crystal	space group	method	result
monoclinic As4 Hf1 Ni2 Pd2 Zr2	Pm, no. 6	r2SCAN	number of electrons in occupied 5d states per Hf atom 3.1; centre of gravity of the occupied Hf 5d states with respect to the Fermi energy -3.32 eV; number of electrons in occupied 4d states per Zr atom 3.1; centre of gravity of the occupied Zr 4d states with respect to the Fermi energy -3.07 eV; number of electrons in occupied 3d states per Ni atom 8.9; centre of gravity of the occupied Ni 3d states with respect to the Fermi energy -2.38 eV
orthorhombic Ge4 Rh4 Zr3	Immm, no. 71	r2SCAN	number of electrons in occupied 4d states per Zr atom 3.0; centre of gravity of the occupied Zr 4d states with respect to the Fermi energy -2.51 eV; number of electrons in occupied 4d states per Rh atom 8.3; centre of gravity of the occupied Rh 4d states with respect to the Fermi energy -2.95 eV; number of electrons in occupied 4s states per Ge atom 1.3; centre of gravity of the occupied Ge 4s states with respect to the Fermi energy -9.56 eV
LaZrPt	P4/nmm	r2SCAN	number of electrons in occupied 5d states per La atom 2.3; centre of gravity of the occupied La 5d states with respect to the Fermi energy -1.52 eV; number of electrons in occupied 4f states per La atom 0.1; centre of gravity of the occupied La 4f states with respect to the Fermi energy -1.68 eV; number of electrons in occupied 4d states per Zr atom 3.0; centre of gravity of the occupied Zr 4d states with respect to the Fermi energy -2.35 eV
Rb2Cu2VTe4	C222	r2SCAN+rVV10	number of electrons in occupied 5s states per Te atom 1.8; centre of gravity of the occupied Te 5s states with respect to the Fermi energy -11.38 eV; number of electrons in occupied 5p states per Te atom 4.8; centre of gravity of the occupied Te 5p states with respect to the Fermi energy -2.92 eV
tetragonal Ag1 Ba5 Pt2	I4/mcm, no. 140	r2SCAN	number of electrons in occupied 5p states per Ba atom 6.0; centre of gravity of the occupied Ba 5p states with respect to the Fermi energy -14.34 eV; number of electrons in occupied 5d states per Pt atom 9.5; centre of gravity of the occupied Pt 5d states with respect to the Fermi energy -2.95 eV; number of electrons in occupied 4d states per Ag atom 9.9; centre of gravity of the occupied Ag 4d states with respect to the Fermi energy -4.69 eV
cubic In1 Mg3 Pt2	Fd3̄m, no. 227	r2SCAN	number of electrons in occupied 5d states per Pt atom 9.3; centre of gravity of the occupied Pt 5d states with respect to the Fermi energy -3.31 eV; number of electrons in occupied 5s states per In atom 1.4; centre of gravity of the occupied In 5s states with respect to the Fermi energy -5.98 eV; number of electrons in occupied 5p states per In atom 2.7; centre of gravity of the occupied In 5p states with respect to the Fermi energy -3.67 eV
monoclinic Cl1 La3 O8 Si2	C2/c, no. 15	r2SCAN	number of electrons in occupied 2p states per O atom 5.0; normalized first moment of the occupied O 2p projected density of states about the VBM -1.82 eV; number of electrons in occupied 3p states per Cl atom 5.4; normalized first moment of the occupied Cl 3p projected density of states about the VBM -1.44 eV
La4AgGaO	Cmcm	r2SCAN	number of electrons in occupied 5d states per La atom 2.0; centre of gravity of the occupied La 5d states with respect to the Fermi energy -1.67 eV; number of electrons in occupied 4f states per La atom 0.1; centre of gravity of the occupied La 4f states with respect to the Fermi energy -2.00 eV; number of electrons in occupied 4d states per Ag atom 9.7; centre of gravity of the occupied Ag 4d states with respect to the Fermi energy -5.09 eV
LuY15O24	C2	r2SCAN	number of electrons in occupied 5d states per Lu atom 1.2; normalized first moment of the occupied Lu 5d projected density of states about the VBM -1.99 eV; number of electrons in occupied 4f states per Lu atom 14; normalized first moment of the occupied Lu 4f projected density of states about the VBM -1.29 eV; number of electrons in occupied 4d states per Y atom 1.2; normalized first moment of the occupied Y 4d projected density of states about the VBM -1.99 eV
rhombohedral Co3 Ti1	R3̄m, no. 166	r2SCAN	number of electrons in occupied 3d states per Ti atom 3.0; centre of gravity of the occupied Ti 3d states with respect to the Fermi energy -2.46 eV; number of electrons in occupied 3d states per Co atom 7.8; centre of gravity of the occupied Co 3d states with respect to the Fermi energy -2.33 eV
AcB2O4I	P-1	r2SCAN	number of electrons in occupied 2p states per O atom 4.8; normalized first moment of the occupied O 2p projected density of states about the VBM -5.36 eV; number of electrons in occupied 5p states per I atom 5.2; normalized first moment of the occupied I 5p projected density of states about the VBM -1.84 eV
tetragonal Au1 Nb1 Pt1 Ta1	P4mm, no. 99	r2SCAN	number of electrons in occupied 5d states per Ta atom 3.9; centre of gravity of the occupied Ta 5d states with respect to the Fermi energy -2.94 eV; number of electrons in occupied 4d states per Nb atom 4.3; centre of gravity of the occupied Nb 4d states with respect to the Fermi energy -2.54 eV; number of electrons in occupied 5d states per Pt atom 8.9; centre of gravity of the occupied Pt 5d states with respect to the Fermi energy -4.02 eV